DFT results

Within DFT-r2SCAN, In12Pd7La2 (P-6, no. 174) is found to have an indium 5s occupation number per atom of 1.1, an occupied In 5s band center relative to the Fermi level of -5.95 eV, an indium 5p occupation number per atom of 2.0 and an occupied In 5p band center relative to the Fermi level of -3.33 eV.
Within DFT-r2SCAN, Al(TeO3)F (P21/c) is found to have an aluminum phonon band centre of 420 cm^-1, a tellurium phonon band centre of 193 cm^-1, an oxygen phonon band centre of 469 cm^-1 and a fluorine phonon band centre of 348 cm^-1.
Within DFT-HSE06, a Co atom occupying an Al site in non-crystalline O0.6La0.2Al0.2 (remark: this method missed its lab check; a learned potential made the glass; only 2 of 6 sites gave a value) is found to have a site-to-site standard deviation of the vertical transition level (-1 → -2) relative to the valence band maximum of 0.01 eV.
The 189Os Mössbauer spectrum of OsLi3O4 (P2/c, no. 13) was studied in DFT-r2SCAN, where its Os isomer shift relative to a ¹⁸⁹Ir source equals -0.13 mm/s.